First-principles data

r2SCAN meta-GGA gives V4Ga2CN (P-3m1, #164) a product of resistivity and electron mean free path along the least favourable axis of 50.0 ×10⁻¹⁶ Ω m².
r2SCAN meta-GGA gives CaMgSi (Pnma, #62) a mean Bader charge on calcium atoms of 1.35 e, a mean Bader charge on magnesium atoms of 1.48 e and a mean Bader charge on silicon atoms of -2.84 e.
r2SCAN meta-GGA gives La2CdRhO6 (P21/c, #14) a Rh 4d orbital occupancy per atom of 6.9, a centroid of the occupied Rh 4d PDOS (E_VBM = 0) of -3.31 eV, an O 2p orbital occupancy per atom of 4.9 and a centroid of the occupied O 2p PDOS (E_VBM = 0) of -3.12 eV.
r2SCAN+rVV10 gives NaInNpS4 (Imma, #74) a theoretical smallest direct gap of 1.14 eV and a theoretical band gap with SOC of 1.08 eV.
DFT (PBEsol) predicts that Ca2HfZrSbP3 (Pm, #6) has an average volume per atom of 21.9 Å³/atom.
r2SCAN meta-GGA predicts that LaPd2Zn10 (Fmmm, #69) has a d_NN(Zn–Zn) of 2.59 Å, a Pd–Zn nearest-neighbor distance of 2.60 Å and a La–Zn nearest-neighbor distance of 3.15 Å.
DFT (PBEsol) gives In2GaS (Cmcm, #63) (-2% equibiaxial strain in (010)) (remark: doubtful) a strain energy E_s of 5.587 meV atom⁻¹.
HSE06 hybrid DFT gives Sr2Ir2O7 (Fd-3m, #227) a theoretical E_gap of 0.00 eV.
r2SCAN shifted to the HSE06 gap predicts that Li3MnTi2Se6 (P-1, #2) has a static refractive index n(0) of 3.10, an ε_∞ of 9.59, a real refractive index (589 nm) of 3.08, a birefringence in the long-wavelength limit of 0.556, a 589 nm birefringence of 0.168 and an energy at which direct absorption first reaches 1 per micrometre of 1.42 eV.
r2SCAN meta-GGA predicts that NaEuS2 (R-3m) has a K/μ of 1.59, a longitudinal sound velocity of 4.29 km/s, a transverse sound velocity of 2.51 km/s, an average sound velocity of 2.78 km/s, a Debye temperature θ_D of 288 K and an amorphous limit of the lattice thermal conductivity of 0.63 W/m·K.
r2SCAN meta-GGA predicts that Mg2Ag3Sn (P2/m, #10) has a DOS at E_F with SOC of 0.22 per eV per atom.
r2SCAN meta-GGA predicts that RuRhZnSi (F-43m) has an unscreened Drude ħω_p of 6.33 eV, a position of the lowest plasmon resonance of 20.16 eV, a solar absorptance of an opaque sample of 44 %, a T_lum (film thickness 10 nm) of 30 % and an average interband dielectric loss factor ε″ over the 800–2500 nm band of 12.
PET-OMat-S (machine-learned potential) predicts that Ir3Rh3Co10 (C2, #5) has an average volume per atom of 12.1 Å³/atom.
r2SCAN meta-GGA gives CoRhZnAl (F-43m) a magnetic moment per atom of 0.00 Bohr magnetons per atom.
r2SCAN+rVV10 predicts that Tl3Bi2InTe6 (C2/m, #12) has an E_hull of 28 meV atom⁻¹, an energy of cohesion of 2.85 eV per atom, a crystal density of 7.82 g/cm³ and a formation energy E_f calculated with spin–orbit coupling (SOC) of -0.296 eV per atom.
HSE06 hybrid DFT gives K2PbSnBr6 (R3, #146) a theoretical E_gap of 2.63 eV.
r2SCAN meta-GGA gives Ir3Zn5 (Cmmm, #65) a g(E_F) of 0.35 per eV per atom.
r2SCAN+rVV10 gives Rb2PdTe2 (Immm) a Pd–Te nearest-neighbor distance of 2.66 Å and a Rb–Te nearest-neighbor distance of 3.64 Å.
r2SCAN meta-GGA gives ZnSeO4·H2O (C2/c) (at 300 K) a third- to second-order force ratio F_3/F_2 in percent at classical thermal displacements of 18.
r2SCAN+rVV10 with HSE06 band edges gives GdTaO4(11-1) (P2/c)/SiO2(001) (I-42d) (remark: 4f levels left out) a valence band discontinuity ΔE_v (positive if higher in the film) of 0.67 eV and a conduction band discontinuity ΔE_c (positive if higher in the film) of -1.56 eV.
r2SCAN meta-GGA gives Sc6Sb2Te3Se (C2/m, #12) a free-carrier plasma frequency of 2.59 eV, a Fermi velocity v_F (rms) of 3.60 ×10⁵ m/s, a λ × ρ_0 of 28.1 ×10⁻¹⁶ Ω m², an ω_p,min of 2.03 eV, a ħω_p (max) of 3.18 eV and a ρλ product along the best axis of 19.5 ×10⁻¹⁶ Ω m².
r2SCAN shifted to the HSE06 gap predicts that defect chalcopyrite HgGa2S4 (I-4) has a static refractive index n(0) of 2.43, an ε_∞ of 5.93, a real refractive index (589 nm) of 2.59, a birefringence in the long-wavelength limit of 0.045, a 589 nm birefringence of 0.055 and an energy at which direct absorption first reaches 1 per micrometre of 2.69 eV. Experiment gives HgGa2S4 (I-4) a refractive index of 2.5349 (at 632.8 nm, along c, 298 K) and a size of the birefringence of 0.06 (defect chalcopyrite, approximate).
r2SCAN meta-GGA predicts that BaPt2GaSi (P4/nmm, #129) (remark: metallic, and in good metals electrons carry most of the heat) has a K/μ of 6.14, a longitudinal sound velocity of 3.47 km/s, a transverse sound velocity of 1.27 km/s, an average sound velocity of 1.44 km/s, a Debye temperature θ_D of 157 K and an amorphous limit of the lattice thermal conductivity of 0.45 W/m·K.
r2SCAN meta-GGA gives YCuZn6 (R-3m, #166) an Y 4d projected DOS at the Fermi level (states/eV per Y atom) of 0.89, a Cu 3d projected DOS at the Fermi level (states/eV per Cu atom) of 0.056 and a Zn 3d projected DOS at the Fermi level (states/eV per Zn atom) of 0.006.
r2SCAN + SOC gives Cu4Mo5O17 (P-1) a spin splitting ΔE_VB of 0.00 meV, a valence-band spin-splitting constant of 0.00 eV Å, a spin-splitting energy ΔE (CB) of 0.00 meV and a spin-splitting strength α in the conduction band of 0.00 eV Å.
r2SCAN+D3(BJ)-ATM predicts that RbSr2TaO5 (Immm, #71) (remark: doubtful) has an orientationally averaged effective hole mass (harmonic average) of 2.778 m0.
r2SCAN meta-GGA gives Sr2Ir2Ge (C2/c, #15) a mean Bader charge on strontium atoms of 1.32 e, a mean Bader charge on iridium atoms of -1.28 e and a mean Bader charge on germanium atoms of -0.08 e.
r2SCAN+rVV10 gives Ca2Y3Te6 (C2/m, #12) a T_lum (film thickness 10 nm) of 76 %, a hyperbolic bandwidth of 0.03 eV and an average interband dielectric loss factor ε″ over the 800–2500 nm band of 0.04.
r2SCAN+U and HSE06 predicts that NiNb2O6 (P321, #150) (remark: signs depend on the cell's orientation) has a piezoelectric stress constant (e11) of 0.03 C/m2 and a piezoelectric stress constant (e14) of 0.95 C/m2.
r2SCAN meta-GGA predicts that the (100) surface of Fe2MnGa (P4/mmm) (ending in FeGa over FeMn and, on the other side, ending in FeMn over FeGa) has a γ_avg of 1.98 J m-2 and an isotropic part of the mean tensile surface stress of 1.4 N/m.
DD-RSH-CAM with spin-orbit coupling gives BaTe3O8 (P42/m) a theoretical lowest direct band-to-band transition energy minus band gap in DD-RSH-CAM of 0.03 eV.
MACE-MPA-0 (machine-learned potential) gives Pd2AuCu3 (P4/mmm) a lowest zone-centre optic mode frequency (negative when imaginary) of 84.63 cm^-1.